{"compound": "Ca4AlP (calcium aluminum phosphide)", "space_group": "#13", "method": "r2SCAN meta-GGA", "plasma frequency [eV]": 1.19, "rms band velocity at the Fermi level [×10⁵ m/s]": 2.29, "ρ0λ product [×10⁻¹⁶ Ω m²]": 88.3, "lowest plasma frequency ωp [eV]": 0.55, "largest principal plasma frequency [eV]": 1.40, "ρ0λ along the best axis [×10⁻¹⁶ Ω m²]": 62.0}
{"compound": "Ga2GeO4", "space_group": "#40", "system": "electron carriers", "method": "HSE06+SOC", "(S²σ/τ)_max at T = 300 K [×10¹⁰ W/(m K² s)]": 18, "(S²σ/τ)_max at T = 600 K [×10¹⁰ W/(m K² s)]": 40, "(S²σ/τ)_max at T = 900 K [×10¹⁰ W/(m K² s)]": 53}
{"compound": "Na6WN4", "space_group": "P63mc", "method": "r2SCAN meta-GGA", "energy above the hull (EAH) [meV atom⁻¹]": 0.0, "energy of cohesion [eV atom⁻¹]": 3.50, "density ρ [g/cm3]": 3.89, "E_form (SOC) [eV atom⁻¹]": -0.445}
{"compound": "UH8C14O6", "space_group": "C2/m", "method": "r2SCAN+rVV10", "remark": "elastically unstable", "second-order elastic constant C11 [GPa]": 19.6, "second-order elastic constant C12 [GPa]": 12.9, "second-order elastic constant C13 [GPa]": 19.6, "second-order elastic constant C22 [GPa]": 215, "second-order elastic constant C23 [GPa]": 32.0, "second-order elastic constant C33 [GPa]": 24.9}
{"compound": "Ca4ZnO5", "space_group": "I4", "system": "(130) surface", "method": "r2SCAN meta-GGA", "γ_surf [J/m²]": 0.73}
{"compound": "NdAl2Ge2", "space_group": "P-3m1", "method": "r2SCAN meta-GGA", "N(EF) [per eV per atom]": 0.31}
{"compound": "Ga2IrRhMn2Ti2", "space_group": "#115", "method": "r2SCAN meta-GGA", "electric field gradient (EFG) Vzz at gallium nuclei [×10²¹ V/m²]": -1.58, "Ga quadrupolar asymmetry parameter ηQ": 0.17, "absolute value of eQV_zz/h at the gallium nucleus [MHz]": 6.54, "highest-frequency Ga NQR line [MHz]": 3.29}
{"compound": "AlIn3SbAs3", "space_group": "#25", "method": "HSE12+SOC", "average electron effective mass [m₀]": 0.05}
{"compound": "InCdAsS", "space_group": "#160", "method": "HSE06+SOC", "intrinsic Seebeck coefficient at 600 K [uV/K]": -414, "intrinsic Seebeck coefficient at 900 K [uV/K]": -298}
{"compound": "HBO", "space_group": "#59", "method": "the Bethe-Salpeter equation (on r2SCAN's bands)", "S1 exciton binding energy (BSE) [eV]": 2.233, "energy of the lowest singlet exciton relative to the lowest triplet [meV]": 825.5, "oscillator strength of the first bright exciton along its strongest polarization direction [per nm³]": 3.0, "total oscillator strength of the first bright excitonic transition [per nm³]": 1.01, "energy difference ΔE between the first non-dark singlet state and the lowest singlet state [meV]": 0.000, "energy offset ΔE of the lowest optically bright exciton from the lowest singlet state [meV]": 0.000}
{"compound": "Sr4SbBr5", "space_group": "C2/m", "system": "(100) surface, 9.2 Å film", "method": "optB86b-vdW", "E_vac − E_CBM [eV]": 2.19}
{"compound": "boric acid (H3BO3)", "space_group": "#145", "method": "r2SCAN+SOC", "hole-band spin splitting [meV]": 0.00, "CB spin splitting [meV]": 0.00}
{"compound": "amorphous Ga2O3", "system": "holes trapped by the film itself", "method": "HSE06 hybrid DFT", "remark": "this method failed its lab check; a learned potential made the glass", "std. dev. of the +2/+1 charge transition level (above VBM, over sites) [eV]": 0.31, "std. dev. of the +1/0 charge transition level (above VBM, over sites) [eV]": 0.19, "std. dev. of the +2/0 charge transition level (above VBM, over sites) [eV]": 0.16}
{"compound": "Cs2Al2O9As2", "space_group": "#2", "method": "r2SCAN meta-GGA", "phonon free energy Fph(50 K) [meV atom⁻¹]": 72, "phonon free energy Fph(100 K) [meV atom⁻¹]": 69, "phonon free energy Fph(200 K) [meV atom⁻¹]": 55, "phonon free energy Fph(298 K) [meV atom⁻¹]": 34, "phonon free energy Fph(600 K) [meV atom⁻¹]": -65, "phonon free energy Fph(1000 K) [meV atom⁻¹]": -250}
{"compound": "SrCuAs2", "space_group": "Cmcm", "method": "r2SCAN meta-GGA", "absolute value of eQV_zz/h at the copper nucleus [MHz]": 9.59, "highest-frequency Cu NQR line [MHz]": 5.13}
{"compound": "C10H16O2", "space_group": "#9", "method": "r2SCAN+rVV10", "second-order elastic constant C46 [GPa]": -1.8}